compound  symmetry  functional  remark  result
infinite-layer LaNiO$_{2}$  -  HSEsol  other calculations of this phase find no net moment  magnetic moment 0.97 μB per formula unit
cubic ZrCuF$_{6}$  Fm$\bar{3}$m  MVS  -  net magnetic moment 1.00 μB per formula unit
Mn$_{2}$Fe(CN)$_{6}$ (manganese ferrocyanide)  P$\bar{3}$1m  DFT (r2SCAN)  -  total magnetic moment 0.00 μB per formula unit
Ca$_{4}$RuO$_{6}$ (calcium ruthenium oxide)  R$\bar{3}$c  v2-sregTM  other calculations of this phase find no net moment  net moment per formula unit 2.00 μB
LiCaVO4  I-4  r²SCAN+U  -  magnetic moment 0.00 μB per formula unit
LiInSi$_{2}$N$_{4}$  Pc  hybrid DFT (HSE06)  -  total spin moment 0.00 μB/formula unit
AgCuCr$_{2}$Se$_{4}$ (silver copper chromium selenide)  Cm  DFT (PBE)  another spin order may be lower  net magnetic moment per f.u. 6.0 Bohr magnetons
U$_{4}$ZrN$_{5}$ (uranium zirconium nitride)  I4/m  DFT (r2SCAN)  the magnetic order is undecided  net magnetic moment 0.00 μB per formula unit
alpha-TeI  P-1  r²SCAN+rVV10  -  net moment 0.00 μB/formula unit
DyAlGe (dysprosium aluminum germanide)  Cmcm  DFT (r2SCAN)  4f moments left out  net moment per formula unit 0.00 μB
Zr$_{3}$Te (zirconium telluride)  I$\bar{4}$  DFT (PBEsol)  -  total spin moment 0.00 μB/formula unit
Fe$_{6}$Al$_{2}$B (iron aluminum boride)  Fm$\bar{3}$m  DFT (r2SCAN)  -  net moment 14.44 μB/formula unit
AgInHfBr$_{6}$ (silver indium hafnium bromide)  R3  vdW-DF-cx  -  magnetic moment 0.00 μB/formula unit
Ga2Al2Sb3As  P-4m2  r²SCANh  -  net moment per formula unit 0.00 μB
ZnAs (zinc monoarsenide)  P2$_{1}$/c  hybrid DFT (HSE06)  -  magnetic moment 0.00 μB/formula unit
SrMgGe$_{2}$O$_{6}$  C2/m  hybrid DFT (HSE06)  -  magnetic moment 0.00 μB per formula unit